When Sn5Au3Ca2 in Cmc21, orthorhombic is calculated with r2SCAN, the states at the Fermi level is 0.35 per eV per atom.